At the r²SCAN+rVV10 level, rhombohedral InSe shows a total magnetic moment of 0.00 μB/formula unit. According to vdW-DF-cx, L12-ordered CrPt3 has a magnetic moment per formula unit of 2.70 μB. According to r2SCAN meta-GGA, VCrIr3 in P-1 has a total spin moment per formula unit of 0.00 μB. At the r2SCAN meta-GGA level, LiMg32Pt16Sn15 in Fmm2 shows a total magnetic moment of 0.00 μB/formula unit. According to r2SCAN meta-GGA, Ca2La2Co in #123 has a magnetic moment of 0.00 μB/formula unit. At the HSE06+D3 level, BiCuS2 in #62 shows a magnetic moment of 0.00 μB/formula unit. According to DFT-LDA, Co2SbO6 in #162 has a net magnetic moment of 1.03 μB/formula unit. At the DFT-LDA level, NaGaVO4 in #82 (remark: another spin order may be lower) shows a total spin moment of 1.00 μB per formula unit.